We ran WC on Zn7CdO8 (space group P3m1, no. 156) and found that its volume of the unit cell (16 atoms) is 196.1 Å³.

We ran TPSS on AlAg (space group P42/mmc, no. 131) and found that its volume of the unit cell is 131.4 Å³, its number of formula units Z is 4 and its volume per atom is 16.43 Å³.

We ran r²SCAN on PbLa3C (space group Pm-3m, no. 221) and found that its volume of the unit cell is 143.8 Å³, its number of atoms in the cell is 5 and its volume per atom is 28.77 Å³.

When CuPt3 (space group Pmmm, no. 47) is calculated with MEAM (force field), the volume of the unit cell is 57.63 Å³, the number of atoms in the cell is 4 and the volume per atom is 14.41 Å³.

We ran SevenNet-l3i5 (machine-learned potential) on YTaO4 (space group Cmc21) and found that its volume of the unit cell (24 atoms) is 327.3 Å³.

When SnGe2Si3N8 (space group C2) is calculated with PBEsol, the volume of the unit cell (28 atoms) is 308.1 Å³.

We ran PBEsol on Ga4Al2In2As5N3 (space group Pm, no. 6) and found that its volume of the unit cell (Z = 1) is 299.2 Å³ and its volume per atom is 18.70 Å³.

We ran r2SCAN+D3(BJ) on SnO2 (space group P-3m1) and found that its volume of the unit cell (3 atoms) is 39.85 Å³.

When Ti3C2As (space group P63/mmc, no. 194) is calculated with r²SCAN, the volume of the unit cell (12 atoms) is 146.3 Å³ and the volume per atom is 12.19 Å³.

We ran HSE06 on Pt2CdZnMg2O8 (space group Imm2, no. 44) and found that its volume of the unit cell is 323.7 Å³ and its number of atoms in the cell is 28.

We ran r²SCAN on SrTiN2 (space group P4/nmm) and found that its volume of the unit cell is 116.4 Å³ and its number of atoms in the cell is 8.

We ran MACE-MPA-0 (machine-learned potential) on SnGe3Si2P8 (space group Pm, no. 6) and found that its volume of the unit cell is 307.8 Å³ and its number of atoms in the cell is 14.